Simulation summary

formula	space group	theory	remark	result
a-Si0.25Sb0.07Te0.68	-	r2SCAN+rVV10	a learned potential made the glass	density 4.720 g/cm³; Young's modulus 16.989 GPa; mean coordination 2.623; mean bond length 2.613 Å; formation energy 0.022 eV/atom
tetragonal Mo3B	P-4m2, tetragonal	r2SCAN meta-GGA	-	density 9.56 g/cm³; energy above competing phases 9 meV/atom; cohesive energy 6.02 eV/atom; states at Fermi level 0.47 per eV per atom
orthorhombic AcTaO4	Cmc2_1, orthorhombic	r2SCAN meta-GGA	-	density 9.17 g/cm³; energy above competing phases -85 meV/atom; cohesive energy 7.31 eV/atom
orthorhombic CsHgBi3	Cmcm, orthorhombic	r2SCAN+rVV10	-	density 8.72 g/cm³; energy above competing phases 42 meV/atom; cohesive energy 2.02 eV/atom; states at Fermi level 0.47 per eV per atom
BaSrTe2O8	R-3	r2SCAN meta-GGA	-	density 4.940 g/cm³; mean distance to the nearest neighbour 1.974 Å; lattice constant a 5.604 Å; lattice constant c 22.55 Å; mean distance from the Te site to its 4 nearest neighbours 1.822 Å
HgCd4Te5	R3m	r2SCAN+rVV10	-	density 6.16 g/cm³; energy above competing phases 1 meV/atom; cohesive energy 2.29 eV/atom
orthorhombic Ti4Fe3Co	Pmmm, orthorhombic	r2SCAN meta-GGA	-	density 6.64 g/cm³
monoclinic Ni2TiTe3	P2_1/m, monoclinic	r2SCAN+rVV10	-	density 6.72 g/cm³
a-Sb0.19Se0.38S0.43	-	r2SCAN+rVV10	a learned potential made the glass	density 3.84 g/cm³
trigonal CsNb9C6Se6	P-31m, trigonal	r2SCAN meta-GGA	-	density 6.19 g/cm³; energy above competing phases 39 meV/atom; cohesive energy 6.28 eV/atom; states at Fermi level 0.36 per eV per atom
orthorhombic NbO(AsO4)	Pna2_1, orthorhombic	r2SCAN meta-GGA	-	density 3.83 g/cm³; cohesive energy 5.46 eV/atom
monoclinic Ag6AsPTe8	Pm, monoclinic	r2SCAN meta-GGA	-	density 5.965 g/cm³; mean distance to the nearest neighbour 2.632 Å; lattice constant a 7.323 Å; lattice constant b 8.803 Å; lattice constant c 7.659 Å; β of the conventional cell 90.01 °